First-principles data

rhombohedral perovskite LaAlO3, La self-interstitial (La_i)
functional: HSE06
luminescence band width at 300 K for capture of a hole by the defect with charge +2: 0.41 eV

Pt4BeZn3 (P4/mmm)
functional: r2SCAN
atomic volume: 13 A^3/atom

NaLi2LaP2 (P-3m1)
functional: RPA@r²SCAN
enthalpy of formation: -1.1 eV atom⁻¹

Li4Y5Tl4 (I4/m)
functional: r2SCAN
N(EF): 0.35 per eV per atom

K2ThCu2S4 (C2/m), pressurized to 6 GPa
functional: PBEsol
remark: without LO-TO splitting
maximum zone-center phonon frequency (no LO-TO splitting): 336 cm^-1

BaTlAs (P3m1)
functional: optB88-vdW
harmonic mean of the directional hole effective masses: 0.301 m_0

MgSn2O3 (R-3)
functional: a fit to the RPA's screening (on r²SCAN's bands)
screening wave vector: 1.16 Å⁻¹

TlInRe2O8 (P-3m1)
functional: r2SCAN
nearest-neighbour Re–O distance: 1.72 Å
nearest-neighbour In–O distance: 2.75 Å
nearest-neighbour Tl–O distance: 2.89 Å

Ti6IrPt (Pm-3)
functional: r2SCAN
average QTAIM atomic volume of Ti: 11.8 Å^3
average QTAIM atomic volume of Ir: 28.3 Å^3
average QTAIM atomic volume of Pt: 27.5 Å^3

CrNi6In (P4/mmm)
functional: r2SCAN
bare Drude plasma energy: 3.23 eV
unscreened plasma energy (minimum over polarisation directions): 2.81 eV
lowest-energy plasmon: 12.39 eV
plasmonic figure of merit −ε′/ε″ at 633 nm: 0.53
opaque-surface solar absorptance α_sol: 32 %
fraction of daylight transmitted by a 10-nm-thick film: 18 %

Ba3Pd2Bi7 (Cmmm)
functional: r²SCAN+rVV10
bulk modulus: 50 GPa

C12H8N2O6U(0 1 0) slab (Cc), a half-occupied layer of O termination above H (out of C2OH), a half-occupied layer of C, H, C2O (out of C2OH), a half-occupied layer of O and C, from the bulk band edges
functional: HSE06
valence band maximum below the vacuum level: 8.1 eV